NiAs-type MgS; evGW0 from r2SCAN; least direct gap by evGW0 5.70 eV
β-NaAlO2; evGW0 from r2SCAN; least direct gap by evGW0 7.83 eV
Hf2N2S (space group P-3m1); evGW0 from r2SCAN; least direct gap by evGW0 3.11 eV
CaCdGe2N4 (space group I-4); evGW0 from r2SCAN; least direct gap by evGW0 2.96 eV